At the MACE-MPA-0 (machine-learned potential) level, Zn2PdZr3 (P4mm) shows a lowest zone-center optical phonon frequency (negative if imaginary) of 81.37 cm^-1.

At the PBEsol level, InZn2Lu (Fm-3m) shows a lowest zone-center optical phonon frequency (negative if imaginary) of 113.8 cm^-1, a λ of 0.249 and an electron MFP at 300 K of 13.90 nm.

At the PBEsol level, ZnO (+2.4% equibiaxial strain in (10-10)) shows a lowest zone-center optical phonon frequency (negative if imaginary) of 88.54 cm^-1.

According to BEEF-vdW, ordered In0.8Ga0.2P0.2As0.8 (Imm2) (-0.8% [010] uniaxial strain) has a lowest zone-center optical phonon frequency (negative if imaginary) of 42.54 cm^-1.

At the LDA level, RhPbRbF6 (F-43m) shows a lowest zone-center optical phonon frequency (negative if imaginary) of -89.82 cm^-1.

According to PBEsol, ZnSn2PbS4 (Cm) (+3% equibiaxial strain in (100)) has a lowest zone-center optical phonon frequency (negative if imaginary) of 44.41 cm^-1.

According to PET-MAD-S 1.6+D3(BJ) (machine-learned potential), WSCl4 (P-1) (at 2 GPa) has a lowest zone-center optical phonon frequency (negative if imaginary) of 61.09 cm^-1.

At the PBEsol level, ZnPt2Sc (I4/mmm) (-2.25% [100] uniaxial strain, lateral dimensions fixed) shows a lowest zone-center optical phonon frequency (negative if imaginary) of 108.7 cm^-1.

According to PBEsol, ordered Zr0.25Ti0.75Sb0.5P0.5 (P3m1) has a lowest zone-center optical phonon frequency (negative if imaginary) of 97.99 cm^-1.

According to r2SCAN, Cs2Te5 (C2/m) (at the lattice parameters of Rb2Te5) has a lowest zone-center optical phonon frequency (negative if imaginary) of 35.74 cm^-1.

According to HSE06, Al2ZnCu4Zr (P4/mmm) has a lowest zone-center optical phonon frequency (negative if imaginary) of 70.14 cm^-1.

At the r2SCAN level, SnCaS3 (R-3c) shows a lowest zone-center optical phonon frequency (negative if imaginary) of -134.4 cm^-1.

At the Hartree-Fock level, GaZn2AgSe4 (I-42m) (+2.4% [110] uniaxial strain, lateral dimensions fixed) shows a lowest zone-center optical phonon frequency (negative if imaginary) of 55.95 cm^-1.

According to PBEsol, CuTi2Ge (P4/mmm) (-0.5% equibiaxial strain in (001)) has a lowest zone-center optical phonon frequency (negative if imaginary) of 125.6 cm^-1.

At the GFN1-xTB (tight binding) level, Ga4NAs2P (P3m1) shows a lowest zone-center optical phonon frequency (negative if imaginary) of 43.30 cm^-1.

According to PBEsol, Na2I3BrF2 (I4mm) has a lowest zone-center optical phonon frequency (negative if imaginary) of 30.65 cm^-1.

According to HSE06, La2SrS2F4 (I4/mmm) (-1% equibiaxial strain in (001)) has a lowest zone-center optical phonon frequency (negative if imaginary) of 73.52 cm^-1.

At the r2SCAN level, SnTiO4 (I4_1md) shows a lowest zone-center optical phonon frequency (negative if imaginary) of 79.15 cm^-1, a ⟨ε∞⟩ of 5.363, a long-wavelength index of refraction (isotropic average) of 2.316 and a birefringence (ne − no) of 0.152.

According to rVV10, Sb2SnSe5 (P1) has a lowest zone-center optical phonon frequency (negative if imaginary) of 33.39 cm^-1.

At the PET-OMat-S (machine-learned potential) level, PdOsLa2 (Amm2) (remark: doubtful: it relaxed to a cell whose proportions differ from the given one's by over 8%) shows a lowest zone-center optical phonon frequency (negative if imaginary) of 61.00 cm^-1.

According to r2SCAN, PtSn3S7Te (R3m) has a lowest zone-center optical phonon frequency (negative if imaginary) of 63.81 cm^-1.

According to HSE06, ZnMoTa2 (P4/mmm) has a lowest zone-center optical phonon frequency (negative if imaginary) of 107.8 cm^-1.

According to PBEsol, Al2Ga2BP5 (R3m) has a lowest zone-center optical phonon frequency (negative if imaginary) of 57.60 cm^-1, a mean κ_lat (T = 300 K) of 17.70 W/mK, a lattice thermal conductivity κ⊥ (normal to c) at 300 K of 19.33 W/mK and a mean phonon thermal conductivity κph at 300 K, excluding phonon-isotope scattering of 17.96 W/mK.

According to bond-order (force field), wurtzite ZnTe (P63mc) (+3% biaxial strain in the (11-20) plane, other dimensions held) has a lowest zone-center optical phonon frequency (negative if imaginary) of 51.49 cm^-1.

According to PBEsol, Mg2SnSiN4 (I-42m) (-4.5% uniaxial strain along [100]) has a lowest zone-center optical phonon frequency (negative if imaginary) of 192.5 cm^-1, a ⟨ε∞⟩ of 5.418 and a long-wavelength index of refraction (isotropic average) of 2.328.

At the PET-MAD-S 1.6+D3(BJ) (machine-learned potential) level, La2Te2HF (P-6m2) shows a lowest zone-center optical phonon frequency (negative if imaginary) of 83.42 cm^-1.

At the SevenNet-0 (machine-learned potential) level, Cu2Sc2Ba3O5S2 (I4/mmm) shows a lowest zone-center optical phonon frequency (negative if imaginary) of 39.21 cm^-1.

At the PET-OMAD-S (machine-learned potential) level, Sc8Zr2ZnHg (I4/mmm) (+1% uniaxial strain along [110]) shows a lowest zone-center optical phonon frequency (negative if imaginary) of 59.51 cm^-1.

At the HSE06 level, D019 Ir3W shows a lowest zone-center optical phonon frequency (negative if imaginary) of 103.1 cm^-1.

At the PBEsol level, ordered Rb0.5K0.5CdAs (P-3m1) shows a lowest zone-center optical phonon frequency (negative if imaginary) of 41.18 cm^-1.

According to MACE-MPA-0+D3(BJ) (machine-learned potential), SrCaSb (I4/mmm) (at 8 GPa) has a lowest zone-center optical phonon frequency (negative if imaginary) of 68.79 cm^-1.

According to PET-OMat-S (machine-learned potential), Al3CrTi2Sc2 (I-4m2) has a lowest zone-center optical phonon frequency (negative if imaginary) of 99.42 cm^-1.